Calculated properties

Yb2CuGe6 (space group #12); r²SCAN; K_0 76 GPa
hafnium(IV) selenide (HfSe2) (space group #186); rVV10; V/N 26.1 Å³ per atom
Sr2InGe (space group #11); r²SCAN; mean imaginary part of the interband dielectric function from 800 to 2500 nm 8.7
Li3PrSb2 (space group #164), electron carriers; HSE; (PF/τ)_max (600 K, abs(S) ≥ 100 μV/K) 28 ×10¹⁰ W/(m K² s); (PF/τ)_max (900 K, abs(S) ≥ 100 μV/K) 61 ×10¹⁰ W/(m K² s)
RaAg2GeSe4 (space group I222); HSE; calculated E_g 1.10 eV
β-Al1.25In0.25Ga0.5O3/β-Al1.5In0.5O3 on β-Ga2O3(−201); a dielectric-dependent hybrid with spin–orbit coupling; E_c(second layer) - E_c(first layer) 0.251 eV; calculated band gap of the first layer 5.958 eV; calculated band gap of the second layer 6.107 eV
CsCe2US8 (space group #2); r2SCAN+rVV10; E_above_hull 121 meV/atom; E_coh 4.96 eV atom⁻¹; density 4.41 g/cm³; formation energy with SOC -1.634 eV atom⁻¹
K6Be4O(CO3)6 (space group #148); r²SCAN; K_0 31 GPa
PrCo2Ge2 (space group #139); r²SCAN (remark: 4f moments left out); maximum on-site magnetic moment 1.12 μB; μ_0M_s 0.00 T; magnitude of the spin polarisation of the Fermi-level density of states 0.00 %; magnetic energy difference ΔE = E_other − E_FM (lowest-energy other order) -30 meV per magnetic atom
AgCr4SnSe8 (space group #216); r²SCAN; electric field gradient (EFG) V_zz at silver nuclei 0.00 ×10²¹ V/m²; electric field gradient (EFG) V_zz at chromium nuclei -1.45 ×10²¹ V/m²; EFG asymmetry parameter η at the Cr site 0.00; Cr NQCC (absolute value) 5.27 MHz; highest NQR transition frequency for Cr 2.64 MHz; electric field gradient (EFG) V_zz at tin nuclei 0.00 ×10²¹ V/m²
Li4Ca2MgSi2N6 (space group #12); r²SCAN; position of the strongest Raman peak 601 1/cm; area % of the strongest Raman peak 13; absolute Raman efficiency of the dominant peak 46 ×10⁻⁹ per cm per sr; total Raman efficiency S_tot 360 ×10⁻⁹ per cm per sr; mean ε_∞ 4.44
Ba2NiOsO6 (space group Fm-3m), (110) surface, ending in 2 O over Ba2NiOsO2; r²SCAN; magnetization integrated within the sphere around each topmost Ni atom 1.54 μB; magnetization integrated within the sphere around each topmost Os atom 0.53 μB
Rh2CoAl4 (space group #123), Rh-site Ag (site 1 of 2), substitution level 1/8; HISS; electronic DOS in a window of about ±0.4 eV centered on the Fermi energy 0.275 states/eV per atom
Rb2NbBr2I4 (space group C2/m); r²SCAN; electronic DOS in a window of about ±0.2 eV centered on the Fermi energy 0.998 states/eV per atom
Ba2NiPd3Sb4 (space group #115); r²SCAN; N(E_F) 0.54 per eV per atom
MnRuIr4 (space group #47); r2SCAN with spin–orbit coupling; manganese orbital moment m_orb for S ∥ a 0.092 μB; μ_orb of Mn (spins ∥ c) 0.074 μB